## Nb3C2 (P4/mbm)
r²SCAN results
volume of the conventional unit cell (Z = 2): 121.3 Å³

## InAgS2 (R-3m)
HSEsol results
volume of the conventional unit cell (hexagonal axes): 231.2 Å³
number of formula units Z: 3
volume per atom: 19.27 Å³

## InCu2Mg3 (P4/mmm)
MACE-MPA-0 (machine-learned potential) results
volume of the conventional unit cell (Z = 1): 108.5 Å³

## Sn2CuAu (P-3m1)
WC results
volume of the conventional unit cell: 82.79 Å³
number of atoms in the cell: 4
volume per atom: 20.70 Å³

## SnTiPb2O6 (Amm2)
PBEsol results
volume of the conventional unit cell (20 atoms): 262.7 Å³
volume per atom: 13.14 Å³

## ordered Ta0.5Nb0.5N (P31m)
PBEsol results
volume of the conventional unit cell: 134.8 Å³
number of atoms in the cell: 12

## RhZr2Hf (I-42m)
r²SCAN results
volume of the conventional unit cell (32 atoms): 653.8 Å³

## AuYOS (Cmme)
PBEsol results
volume of the conventional unit cell (Z = 4): 273.7 Å³
volume per atom: 17.10 Å³

## MoPb2O3F4 (Cc)
r²SCAN results
volume of the conventional unit cell: 583.6 Å³
number of atoms in the cell: 40

## SnAl3Ca2Ge4 (Cm)
r²SCAN results
volume of the conventional unit cell (Z = 2): 453.4 Å³

## TcTi7Zn8N16 (P1)
r²SCAN results
volume of the conventional unit cell: 384.3 Å³
number of formula units Z: 1

## NbTa12Lu3O36 (Pm)
r²SCAN results
volume of the conventional unit cell (52 atoms): 632.3 Å³

## Sr3NiNb2O9 (P-3m1)
r2SCAN+U results
volume of the conventional unit cell (Z = 1): 191.5 Å³

## CuIrLi4 (P6/mmm)
r²SCAN results
volume of the conventional unit cell (Z = 1): 77.82 Å³

## SiBr4 (C2/c)
rev-vdW-DF2 results
volume of the conventional unit cell: 661.6 Å³
number of atoms in the cell: 20

## PbZn2BeTe4 (P-42m)
r2SCAN+SOC results
volume of the conventional unit cell (8 atoms): 249.6 Å³